DFT results

| Compound | Symmetry | System | Method | Result |
|---|---|---|---|---|
| BaTa2O3(PO4)2 | R-3m, no. 166 | conduction electrons | HSE06+SOC | peak relaxation-time-normalized power factor at 300 K with S at least 100 μV K⁻¹ in absolute value 4.8 ×10¹⁰ W/(m K² s) |
| ε-Fe2N-type ditungsten carbide | - | point defect Cr_W, 1-in-18 replacement | HSE06 | substitution energy E_sub 1.16 eV |